According to r²SCAN, trigonal sodium lithium sulfate has a bulk modulus of 44 GPa. At the r²SCAN level, Al3Pt4Mn (R-3m) shows a bulk modulus of 182 GPa. At the r²SCAN level, Cu6GeMoS8 (P63mc) shows a bulk modulus of 67 GPa. According to PET-OMAD-S (machine-learned potential), Au4Ca4As3P (Fmm2) has a bulk modulus of 69 GPa. At the r²SCAN+U level, FeTi4P6O24 (P-1) shows a bulk modulus of 117 GPa. According to r²SCAN, Nb4TaC4 (I4/m) has a bulk modulus of 262 GPa. At the r²SCAN level, Al7Au4Sc3 (C2/m) shows a bulk modulus of 114 GPa. According to SevenNet-l3i5 (machine-learned potential), SrLi2O2 (P-3m1) has a bulk modulus of 71 GPa. According to r²SCAN+rVV10, RhSbS4 (C2/m) has a bulk modulus of 44 GPa. At the r²SCAN level, PtCoCrV (Pmmm) shows a bulk modulus of 142 GPa. According to r²SCAN, UHgPb2O8 (Pmmm) has a bulk modulus of 127 GPa. According to r²SCAN, Cd4CsAs3 (P4/mmm) has a bulk modulus of 30 GPa.